First-principles data

Na2 P2 Rb2 Se6 in C2/m, monoclinic; r2SCAN meta-GGA; r2SCAN gap without the coupling 2.40 eV
O9 Se3 Y2 in P$\bar{1}$, triclinic; r2SCAN meta-GGA; r2SCAN gap without the coupling 4.52 eV
CsNaMgTe2 in C2/m; r2SCAN meta-GGA; r2SCAN gap without the coupling 2.60 eV